Calculations on Al7CuLa2 [P4mm] with r2SCAN meta-GGA yield a density of states at the Fermi level of 0.27 per eV per atom. With r2SCAN meta-GGA, we obtain for Zr4Rh3Pd [Pm] a density of states at the Fermi level of 0.81 per eV per atom. With r2SCAN+U, we obtain for MoO6V2 [P42/mnm] a density of states at the Fermi level of 0.17 per eV per atom. With r2SCAN meta-GGA, we obtain for Al3InY3 [C2/m] a density of states at the Fermi level of 0.53 per eV per atom. Calculations on YScRuPd [F-43m] with r2SCAN meta-GGA yield a density of states at the Fermi level of 0.37 per eV per atom. With r2SCAN meta-GGA, we obtain for CrGeV6 [Amm2] a density of states at the Fermi level of 1.01 per eV per atom. Calculations on GaNRuSr2 [P4/mmm] with r2SCAN meta-GGA yield a density of states at the Fermi level of 0.40 per eV per atom. With r2SCAN meta-GGA, we obtain for GaZn [P4/mmm] a density of states at the Fermi level of 0.31 per eV per atom.